First-principles data

We ran PBEsol on hexagonal Y$_{8}$Pd (P$\bar{6}$2m) and found that its cell volume V (9 atoms) is 257.7 Å³. When hexagonal Zn$_{4}$W$_{4}$Mo$_{3}$N$_{14}$ (P$\bar{6}$m2) is calculated with r²SCAN, the cell volume (Z = 1) is 242.0 Å³. We ran PET-OMAD-S (machine-learned potential) on Ga5Al3N4As4 (R3m) and found that its unit cell volume (hexagonal axes) is 785.3 Å³ and its number of formula units Z is 3. We ran MACE-MPA-0+D3(BJ) (machine-learned potential) on YScAl2O6 (R3) and found that its unit cell volume (hexagonal axes, 30 atoms) is 320.7 Å³ and its volume per atom is 10.69 Å³. When monoclinic ordered InGaS$_{0.5}$Se$_{2.5}$ (Cm) is calculated with rev-vdW-DF2, the unit-cell volume is 485.4 Å³ and the number of atoms in the cell is 20. We ran OFR2 on hexagonal BaTiO$_{3}$ (P6$_{3}$/mmc) and found that its unit cell volume (Z = 2) is 143.3 Å³. We ran r2SCAN+U on monoclinic Na$_{2}$PbNiO$_{4}$ (C2/c) and found that its cell volume V is 379.8 Å³ and its number of formula units Z is 4. When L12 AuAg3 (Pm-3m) is calculated with rVV10, the unit cell volume (Z = 1) is 73.02 Å³ and the volume per atom is 18.25 Å³. We ran r²SCAN on 2H-AuAlO$_{2}$ (P6$_{3}$/mmc) and found that its cell volume (8 atoms) is 89.04 Å³. When cubic NaLiAgP (F$\bar{4}$3m) is calculated with r²SCAN, the cell volume V (Z = 4) is 259.0 Å³. When hexagonal Ti$_{2}$RhPtPb$_{2}$ (P$\bar{6}$m2) is calculated with r²SCAN, the volume of the unit cell (Z = 1) is 108.6 Å³. We ran PBEsol on zinc-blende CdSe and found that its unit cell volume (Z = 4) is 225.8 Å³. When CdAl2Te4 (P-42m) is calculated with r²SCAN, the cell volume (7 atoms) is 230.3 Å³. We ran r²SCAN on CsRbS (P42/mmc) and found that its cell volume is 255.1 Å³ and its number of atoms in the cell is 6. When cubic Mg$_{4}$La$_{4}$CdHg$_{3}$In$_{4}$ (P$\bar{4}$3m) is calculated with PET-OMat-S (machine-learned potential), the volume of the conventional unit cell is 423.2 Å³, the number of formula units Z is 1 and the volume per atom is 26.45 Å³. We ran AM05 on cubic Li$_{2}$ZnGe (F$\bar{4}$3m) and found that its cell volume is 224.6 Å³ and its number of atoms in the cell is 16. When tetragonal TiNbAu (P4/nmm) is calculated with PET-MAD-S 1.6 (machine-learned potential), the unit cell volume (Z = 2) is 103.8 Å³ and the volume per atom is 17.31 Å³. We ran vdW-DF3-opt2 on lithium nitrate (LiNO3) (No. 167) and found that its unit cell volume (hexagonal axes, Z = 6) is 283.2 Å³. We ran rev-vdW-DF2 on WVS4 (R3m) and found that its unit cell volume (hexagonal axes) is 313.2 Å³ and its number of atoms in the cell is 18. When tetragonal NaAl$_{5}$Ge (P4/nmm) is calculated with r2SCAN+rVV10, the volume of the unit cell (14 atoms) is 250.7 Å³. We ran PET-MAD-S 1.6 (machine-learned potential) on cubic K$_{2}$AgRhF$_{6}$ (Fm$\bar{3}$m) and found that its unit-cell volume is 640.2 Å³ and its number of formula units Z is 4. We ran r2SCAN+rVV10 on triclinic AlC$_{3}$NS$_{2}$Cl$_{5}$ (P$\bar{1}$) and found that its volume of the unit cell (Z = 2) is 518.2 Å³. We ran r²SCAN on monoclinic YNi (P2$_{1}$/m) and found that its unit cell volume is 80.44 Å³ and its number of atoms in the cell is 4. When TaNbN (P4/nmm) is calculated with PBEsol, the volume of the unit cell (6 atoms) is 77.51 Å³. We ran B3LYP on monoclinic W$_{18}$O$_{49}$ and found that its cell volume V (Z = 1) is 895.8 Å³. We ran r²SCAN on Sc2TiWN4 (Pmmn) and found that its volume of the unit cell (16 atoms) is 164.5 Å³ and its volume per atom is 10.28 Å³. We ran rev-vdW-DF2 on Ge2V2O5 (P-3m1) and found that its volume of the conventional unit cell is 107.8 Å³ and its number of atoms in the cell is 9. When WMoRhAl9 (P312) is calculated with r²SCAN, the volume of the conventional unit cell (12 atoms) is 178.8 Å³. We ran r²SCAN on Cs3LaCl6 (Fm-3m) and found that its cell volume V is 1752 Å³ and its number of formula units Z is 4. When Mg3C4H4I6 (P-3) is calculated with r²SCAN, the unit cell volume (51 atoms) is 1195 Å³ and the volume per atom is 23.43 Å³. We ran PBE+U on monoclinic Ba$_{3}$V$_{2}$Si$_{4}$O$_{14}$ (C2) and found that its volume of the conventional unit cell is 639.9 Å³ and its number of atoms in the cell is 46. When triclinic Li$_{2}$ZnCdIn$_{2}$Se$_{6}$ (P1) is calculated with sX-LDA, the unit cell volume is 298.3 Å³ and the number of formula units Z is 1.